DFT results

At the PBEsol level, PbSi2Ge3 in Imm2 shows a cell volume (Z = 2) of 290.2 Å³ and a volume per atom of 24.19 Å³.
At the r²SCAN level, Pb3S2Se in P-3m1 shows a cell volume of 165.4 Å³ and a number of formula units Z of 1.
According to MACE-MPA-0 (machine-learned potential), CaPdSb2O6 in R3 has a cell volume (hexagonal axes) of 455.4 Å³ and a number of atoms in the cell of 30.
According to r2SCAN+rVV10, BaLu2S4 in Amm2 has a cell volume of 374.8 Å³ and a number of atoms in the cell of 14.
According to PBE, ordered Sn0.25Si0.75 in R3m has a cell volume (hexagonal axes) of 287.7 Å³, a number of atoms in the cell of 12 and a volume per atom of 23.98 Å³.
At the r²SCAN level, ScPd2Cu in I4/mmm shows a cell volume of 121.3 Å³ and a number of atoms in the cell of 8.
According to r2SCAN+D3(BJ), WTa2S2Se4 in Cm has a cell volume of 372.1 Å³ and a number of atoms in the cell of 18.
At the MACE-MPA-0 (machine-learned potential) level, Ga4In2PSb5 in P3m1 shows a cell volume (Z = 1) of 363.3 Å³.
According to r²SCAN, Cu4AlSi in C2/m has a cell volume of 144.5 Å³, a number of atoms in the cell of 12 and a volume per atom of 12.04 Å³.
According to HSE06, LuCuOTe in P4/nmm has a cell volume of 145.4 Å³ and a number of formula units Z of 2.
At the r2SCAN+rVV10 level, cubic CsHgCl3 in Pm-3m shows a cell volume (Z = 1) of 147.3 Å³ and a volume per atom of 29.46 Å³.
According to r2SCAN+rVV10, Al2TiTe5 in P-1 has a cell volume of 2056 Å³, a number of atoms in the cell of 64 and a volume per atom of 32.13 Å³.
According to LDA, Ca4Sn2Te7Se in Pm has a cell volume (14 atoms) of 419.5 Å³ and a volume per atom of 29.97 Å³.
At the LDA level, MgCu3 in I4/mmm shows a cell volume of 98.66 Å³ and a number of atoms in the cell of 8.
According to LDA, ScTlGeCl6 in P312 has a cell volume (Z = 1) of 240.9 Å³.
At the PBE level, Pb2ZnTe3 in I4/mmm shows a cell volume (12 atoms) of 386.2 Å³ and a volume per atom of 32.18 Å³.
According to r²SCAN, IrCo2Al3 in Cmmm has a cell volume (12 atoms) of 145.0 Å³ and a volume per atom of 12.08 Å³.
According to r2SCAN+D4, Ag3Sb in Pmmn has a cell volume of 153.0 Å³ and a number of atoms in the cell of 8.
At the r2SCAN+rVV10 level, (COS)3(CO2)14 in P1 shows a cell volume of 774.7 Å³ and a number of atoms in the cell of 51.
At the r2SCAN+rVV10 level, Li4Ba3Bi4 in Immm shows a cell volume (Z = 2) of 662.2 Å³.
According to r2SCAN+rVV10, MgCd2As2 in I41/acd has a cell volume of 3950 Å³, a number of atoms in the cell of 160 and a volume per atom of 24.69 Å³.
According to PBEsol, WSnS4 in Cmmm has a cell volume of 250.5 Å³, a number of atoms in the cell of 12 and a volume per atom of 20.87 Å³.
According to PET-OMat-S+D3(BJ) (machine-learned potential), Cs4Au2PAs in Amm2 has a cell volume (16 atoms) of 561.9 Å³.
According to PET-OMat-S (machine-learned potential), YTi3 in P63/mmc has a cell volume (Z = 2) of 166.3 Å³.
At the r²SCAN level, CuRhS2 in P3m1 shows a cell volume (Z = 1) of 64.68 Å³ and a volume per atom of 16.17 Å³.
According to PBEsol, NbS in P-6m2 has a cell volume of 30.25 Å³ and a number of atoms in the cell of 2.
According to LDA, Si-II has a cell volume of 59.13 Å³ and a number of atoms in the cell of 4.
At the r²SCAN level, Na2La(CO3)(PO4) in P21/m shows a cell volume of 347.0 Å³, a number of atoms in the cell of 24 and a volume per atom of 14.46 Å³.
According to r2SCAN+rVV10, IrPt4Al5 in P4/mmm has a cell volume (Z = 1) of 141.2 Å³.
At the SevenNet-0 (machine-learned potential) level, Li3AuO in Pm-3m shows a cell volume (5 atoms) of 66.32 Å³ and a volume per atom of 13.26 Å³.
According to MACE-MPA-0 (machine-learned potential), BaSr4N2Te2 in C2/m has a cell volume of 592.8 Å³ and a number of formula units Z of 2.
According to MS-PBEl, Nb2CuSi2 in Immm has a cell volume of 145.0 Å³, a number of formula units Z of 2 and a volume per atom of 14.50 Å³.